Formula; Symmetry; System; Theory; Remark; Result
MgHf2N3; Pnma; (101) surface; r2SCAN; -; E_surf 1.76 J/m2
film of rock-salt KF(100) on monoclinic K₂PaF₇(111̄); -; -; r2SCAN+rVV10 with HSE06 band edges; -; "valence band lineup (KF measured from K₂PaF₇) 0.838 eV; conduction band lineup (KF measured from K₂PaF₇) 3.32 eV"
ZrTa₃Ge₂; Fmm2; -; PET-OMAD-S (machine-learned potential); -; bulk modulus B_0 171 GPa
Y₂Mg₃Au₂; C2/m; -; r2SCAN; -; "reflectance at 450 nm 53 %; reflectance at 550 nm 60 %; reflectance at 633 nm 64 %; reflectance at 650 nm 64 %"
ZnGeN₂; P2₁/c; -; r2SCAN; -; "F_vib(50 K) 76 meV atom⁻¹; F_vib(100 K) 74 meV atom⁻¹; F_vib(200 K) 66 meV atom⁻¹; F_vib(298 K) 52 meV atom⁻¹; F_vib(600 K) -27 meV atom⁻¹; F_vib(1000 K) -186 meV atom⁻¹"
Li₄La₃Ge₄; Immm; -; r2SCAN; -; "minimum Ge–Ge interatomic distance 2.51 Å; minimum Li–Li interatomic distance 2.65 Å; nearest-neighbour Li–Ge distance 2.69 Å; nearest-neighbour La–Ge distance 3.17 Å; nearest-neighbour Li–La distance 3.18 Å"
CaInSnBi; Pmmm; -; r2SCAN+rVV10; -; "absolute value of eQV_zz/h at the bismuth nucleus 561 MHz; highest Bi NQR frequency 92.7 MHz"
Ca3GaP3; Cmce; at 600 K; r2SCAN; -; "phonon frequency below which 50% of the heat is carried for a grain size of 100 nm 55 cm^-1; phonon frequency below which 90% of the heat is carried for a grain size of 100 nm 164 cm^-1"
ZnSiAsP; I2₁2₁2₁; -; r2SCAN; -; average volume per atom 20.1 Å^3/atom
NaY(PO₄)F; C2/m; F vacancy defect; r2SCAN with HSE06 band edges; further charges may be stable; "(+1/0) defect level above the top of the valence band 5.56 eV; (+1/0) defect level below the bottom of the conduction band 1.96 eV; (0/−1) defect level above the top of the valence band 6.59 eV; (0/−1) defect level below the bottom of the conduction band 0.92 eV"
KGdMnSe₃; Cmcm; -; r2SCAN; -; Weiss temperature θ_W -153 K
Sr6Pd5O15; C2; Cl on O's site, site 4c at 0.14 0.85 0.85, in equilibrium with the phases into which the crystal would decompose; r2SCAN with HSE06 band edges; further charges may be stable; "energy of formation for net charge +1 with the electron chemical potential at the VBM 0.27 eV; energy of formation for net charge 0 with the electron chemical potential at the VBM 1.72 eV"